Simulation summary

monoclinic ordered Si<sub>0.5</sub>Ge<sub>0.5</sub> [Cm, monoclinic] | DFT-PBEsol | unit cell volume (16 atoms): 340.5 Å³
hexagonal Zr<sub>3</sub>Pt<sub>3</sub>Ge<sub>2</sub>Si [P-62m, hexagonal] | MACE-MPA-0 (machine-learned potential) | cell volume (Z = 1): 154.4 Å³
hexagonal Ti<sub>4</sub>SnN<sub>2</sub>O [P-6m2, hexagonal] | OFR2 | unit cell volume: 95.18 Å³ | number of atoms in the cell: 8
rhombohedral Pb<sub>3</sub>ZnSe<sub>3</sub>Te [R3m, rhombohedral] | HSEsol | volume of the unit cell (hexagonal axes, 24 atoms): 649.5 Å³
InAlO3 [P63/mmc] | PET-OMat-S (machine-learned potential) | cell volume V: 112.4 Å³ | number of atoms in the cell: 10
BaFe2PAs [I4mm] | r2SCAN+rVV10 | conventional cell volume: 183.4 Å³ | number of atoms in the cell: 10
orthorhombic MgScNO [Pmma, orthorhombic] | DFT-PBEsol | unit cell volume: 97.90 Å³ | number of atoms in the cell: 8
monoclinic Li<sub>3</sub>BaYMg<sub>2</sub>Sb<sub>4</sub> [P2<sub>1</sub>/m, monoclinic] | DFT (r2SCAN) | unit-cell volume (22 atoms): 586.7 Å³
CoThI [P-3m1] | r2SCAN+rVV10 | unit cell volume (6 atoms): 164.5 Å³ | volume per atom: 27.42 Å³
rhombohedral GeIrF<sub>6</sub> [R-3, rhombohedral] | SevenNet-l3i5 (machine-learned potential) | unit cell volume (hexagonal axes): 371.9 Å³ | number of atoms in the cell: 24
rhombohedral InAlSb<sub>2</sub> [R3m, rhombohedral] | DFT (LDA) | cell volume V (hexagonal axes): 371.5 Å³ | number of formula units Z: 3
MgGeZn2O4 [Ima2] | DFT-PBEsol | unit cell volume: 429.3 Å³ | number of atoms in the cell: 32
TaRu3Si2 [P4/mmm] | rev-vdW-DF2 | cell volume: 81.56 Å³ | number of atoms in the cell: 6
orthorhombic Mg<sub>2</sub>GeO<sub>4</sub> [Cmc2<sub>1</sub>, orthorhombic] | MACE-MPA-0 (machine-learned potential) | volume of the unit cell (Z = 4): 273.0 Å³
Fe3Sn [Pm-3m] | DFT (r2SCAN) | volume of the unit cell (Z = 1): 55.94 Å³
cubic Li<sub>2</sub>CuSb [F-43m, cubic] | DFT-PBEsol | cell volume V (16 atoms): 244.6 Å³ | volume per atom: 15.29 Å³
3R-WSe2 [R3m] | r2SCAN+rVV10 | volume of the conventional unit cell (hexagonal axes, 9 atoms): 186.5 Å³
Sr2H3NO6 [P-62m] | DFT (r2SCAN) | unit-cell volume: 134.0 Å³ | number of atoms in the cell: 12
LiAuO2 [P42/mmc] | DFT (r2SCAN) | cell volume V (Z = 2): 93.76 Å³ | volume per atom: 11.72 Å³
orthorhombic HfZr<sub>2</sub>N<sub>3</sub> [Pmmn, orthorhombic] | MACE-MPA-0 (machine-learned potential) | volume of the conventional unit cell: 144.6 Å³ | number of formula units Z: 2
monoclinic PtTeSe [P2<sub>1</sub>/m, monoclinic] | r2SCAN+D4 | unit cell volume: 139.6 Å³ | number of formula units Z: 2
triclinic RbAuAl<sub>2</sub>Te<sub>4</sub> [P1, triclinic] | DFT (r2SCAN) | volume of the unit cell (Z = 2): 606.1 Å³
C14 ScMn<sub>2</sub> [P6<sub>3</sub>/mmc, hexagonal] | vdW-DF3-opt2 | unit-cell volume (12 atoms): 162.8 Å³ | volume per atom: 13.57 Å³
NdCo2Ge2 [I4/mmm] | DFT-PBEsol | unit cell volume (10 atoms): 159.7 Å³